Simulation summary

NaSmSe₂ (space group R3̄m, rhombohedral) by r2SCAN → conventional cell volume (hexagonal axes) 319.7 Å³, number of formula units Z 3
cadmium metaniobate (space group C2/m, monoclinic) by CHGNet 0.3.0 (machine-learned potential) → conventional cell volume (Z = 2) 252.1 Å³, volume per atom 14.01 Å³
La₂CoSn₄ (space group Amm2, orthorhombic) by r2SCAN → conventional cell volume (Z = 2) 371.7 Å³
SnSiO4 (space group C2) by r2SCAN → conventional cell volume 428.5 Å³, number of formula units Z 4
K-phase YSiO2N (space group C2/c) by r2SCAN → conventional cell volume (Z = 24) 1559 Å³, volume per atom 12.99 Å³
CaMgGe₄O₁₀ (space group Pmc2₁, orthorhombic) by SevenNet-0 (machine-learned potential) → conventional cell volume (Z = 2) 348.6 Å³
ZrTi2B6 (space group P6/mmm) by r2SCAN → conventional cell volume (9 atoms) 82.44 Å³
URuGa5 (space group P4/mmm) by PBEsol (remark: not the ground state) → conventional cell volume (Z = 1) 122.4 Å³
LaGeAs (space group I4̄m2, tetragonal) by LDA → conventional cell volume 276.3 Å³, number of formula units Z 4
V₅Ge₃ (space group I4/mcm, tetragonal) by r2SCAN0 → conventional cell volume (Z = 4) 467.2 Å³
caesium metavanadate (space group Pbcm, orthorhombic) by r2SCAN → conventional cell volume (Z = 4) 391.8 Å³, volume per atom 19.59 Å³
tetragonal hafnia by MACE-MPA-0+D3(BJ) (machine-learned potential) → conventional cell volume 66.14 Å³, number of atoms in the cell 6, volume per atom 11.02 Å³
B20 cobalt monogermanide (space group P2₁3, cubic) by PBE → conventional cell volume (8 atoms) 99.29 Å³
C₁₄H₁₅ClN₂O (space group P1̄, triclinic) by r2SCAN+rVV10 → conventional cell volume (Z = 2) 599.3 Å³, volume per atom 9.080 Å³
La₂RuZn₃ (space group R3̄m, rhombohedral) by r2SCAN → conventional cell volume (hexagonal axes, 18 atoms) 356.4 Å³, volume per atom 19.80 Å³
Rb2SrCdP2 (space group P-4m2) by HSE06 → conventional cell volume (6 atoms) 190.3 Å³